Simulation summary

Cs2Rb2BeAs2 [R-3m] / r2SCAN+rVV10 / per-atom electron population of the occupied Cs(5p) states: 6.0 / occupied Cs 5p band center relative to the valence band maximum: -9.44 eV / per-atom electron population of the occupied Rb(4p) states: 6.0 / occupied Rb 4p band center relative to the valence band maximum: -12.04 eV / per-atom electron population of the occupied As(4s) states: 1.6 / occupied As 4s band center relative to the valence band maximum: -9.15 eV
Sr2Rh3AgBi4 [P-4m2] / r2SCAN+rVV10 / main component Vzz of the EFG tensor at Sr: -1.15 ×10²¹ V/m² / Sr quadrupolar asymmetry parameter ηQ: 0.38 / Sr quadrupolar coupling constant CQ (absolute value): 8.49 MHz / highest pure quadrupole resonance frequency of strontium: 1.40 MHz / main component Vzz of the EFG tensor at Ag: 2.08 ×10²¹ V/m² / Ag quadrupolar asymmetry parameter ηQ: 0.00
La8CuZn2 [C2/m] / r2SCAN meta-GGA / elastic tensor component C46: -1.2 GPa
V4As3 [Cmcm], no spin / r2SCAN meta-GGA / calculated density: 6.94 g/cm3 / cohesive energy: 4.45 eV per atom / N(EF): 0.761 per eV per atom
AgPSe4 [P-1] / r2SCAN+rVV10 / elastic tensor component C45: -9.4 GPa / elastic tensor component C46: -6.4 GPa / elastic tensor component C56: 8.3 GPa
NaPbP3O9 [P-1] / r2SCAN shifted to the HSE06 gap / direct-transition absorption onset at α = 1 × 10⁴ cm⁻¹: 6.28 eV / calculated E_onset − Eg: 0.13 eV / direct-transition absorption onset at α = 10 × 10⁴ cm⁻¹: 6.52 eV / direct absorption coefficient at 589 nm: 0.00 per μm / photovoltaic efficiency limit of a 0.5 μm film from direct optical transitions: 0.0 %
Fe6C [P-31m] / r2SCAN with spin-orbit coupling in second variation / r2SCAN orbital moment on the atom with the largest magnetic moment: 0.065 μ_B
La3Y2ScTe6 [C2/m] / HSE06 hybrid DFT / calculated bandgap: 0.00 eV